Computed values

With r2SCAN, we obtain for Ba₂MgAg₃ [Fmmm] a ρλ along the worst axis of 27.3 ×10⁻¹⁶ Ω m².
Calculations on Ag₆NiF₁₂ [R3̄] with r²SCAN+U yield a ρλ along the worst axis of 106 ×10⁻¹⁶ Ω m² and a spin polarization of the current of -100 %.
With r2SCAN, we obtain for Sc6Sn2CN [P4/mmm] a ρλ along the worst axis of 20.3 ×10⁻¹⁶ Ω m².
Calculations on Sc₆Ag₃Zn [P2₁/m] with r2SCAN yield a ρλ along the worst axis of 41.5 ×10⁻¹⁶ Ω m².
With r2SCAN, we obtain for HfTi₆Sn [Amm2] a ρλ along the worst axis of 32.4 ×10⁻¹⁶ Ω m² and a spin polarization of the current of 31 %.
Calculations on Zr₅CuBi₃ [P6₃/mcm] with r2SCAN yield a ρλ along the worst axis of 42.2 ×10⁻¹⁶ Ω m².
Calculations on Ba₂Rh₄Si₅ [Cmcm] with r2SCAN yield a ρλ along the worst axis of 146 ×10⁻¹⁶ Ω m².
With r2SCAN, we obtain for Ti₆Pd₅Cu [Immm] a ρλ along the worst axis of 13.1 ×10⁻¹⁶ Ω m².
Calculations on La₃Cu₂In₇ [Cmmm] with r2SCAN yield a ρλ along the worst axis of 55.5 ×10⁻¹⁶ Ω m².
Calculations on Ta₂NbW [P4/mmm] with r2SCAN yield a ρλ along the worst axis of 5.93 ×10⁻¹⁶ Ω m².
Calculations on ZrRh3Ga2 [P-3m1] with r2SCAN yield a ρλ along the worst axis of 27.8 ×10⁻¹⁶ Ω m².
Calculations on MgMnCu₄In₂ [P4/mmm] with r2SCAN yield a ρλ along the worst axis of 14.9 ×10⁻¹⁶ Ω m² and a spin polarization of the current of 48 %.